First-principles data

1. BaLa5Ir3 [P3m1]: r2SCAN mass density 7.50 g cm⁻³, energy above the convex hull of competing phases 26 meV atom⁻¹, E_coh per atom 5.41 eV atom⁻¹, total density of states (TDOS) at EF 0.55 per eV per atom
2. Cs2Ge2S5 [C2/c]: r2SCAN+rVV10 root-mean-square displacement of sulfur atoms along a at 298 K 0.164 Å, b-axis RMS displacement of S at 298 K 0.161 Å, root-mean-square displacement of sulfur along the c axis at 298 K 0.164 Å
3. Y6Ir2Te3Se [C2/m]: r2SCAN+rVV10 R(450 nm) 39 %, R(550 nm) 33 %, R(633 nm) 28 %, R(650 nm) 28 %
4. RhAuZn4 [Immm]: r2SCAN calculated band-gap energy 0.00 eV
5. CaIr2P2 (10-10) with a PbTe (110) overlayer: r2SCAN+rVV10 work of separation 1.17 J/m2, shortest film–substrate distance 2.67 Å
6. PdTe4 [Pmna]: r2SCAN+rVV10 B0 41 GPa
7. Hf (0001) coating on BaF2 (111) (fluorite structure): r2SCAN+rVV10 (remark: this method failed a lab check: a work of adhesion's change between two substrates) work of separation 0.77 J/m2, work of adhesion (lesser of the work of separation and twice the metal surface energy) 0.77 J/m2, wetting angle 130 deg
8. SrCaFe2O4 [I4/mmm]: PET-OMat-S (machine-learned potential) B0 100 GPa
9. CdSb2 (010) [Pna2_1], terminated by Cd over Sb and Sb: r2SCAN+rVV10 half the trace of the surface stress tensor (tensile positive) 0.2 N/m
10. In3AuP4 [I-42m]: HSE06 electronic density of states near the Fermi level (within about 0.2 eV) 0.433 states/eV per atom
11. SrGeS2 [Pmc2_1]: r2SCAN volume per atom 23.5 Å³/atom
12. MgPt7Ge2 [I4/mmm]: r2SCAN electronic DOS at the Fermi energy 0.49 per eV per atom